Computed values

Formula & Symmetry & Functional & Remark & Result \\
\hline
SmTe$_{6}$Tl$_{9}$ & I4/m, No. 87 & HSE06 hybrid DFT & 4f levels left out & calculated minimum direct band gap 1.07 eV \\
Co$_{2}$Gd$_{2}$O$_{7}$Sr & P2$_{1}$, No. 4 & HSE06 hybrid DFT & In HSE06's run a moment on Co fell from 1.56 to 0.14 μB. In many like cases that we examined, a state that kept its moment lay lower in HSE06, so this gap may be a higher state's, and far off & calculated minimum direct band gap 1.94 eV \\
Ba$_{2}$MoO$_{5}$ & P1, No. 1 & HSE06 hybrid DFT & - & calculated minimum direct band gap 4.05 eV; crystal density 4.77 g/cm3; decomposition energy (negative if stable) 36 meV per atom \\
SiC$_{6}$N$_{4}$H$_{8}$F$_{6}$ & Cmmm, No. 65 & HSE06 hybrid DFT & - & calculated minimum direct band gap 4.52 eV; calculated E$_{g}$^SOC 4.52 eV \\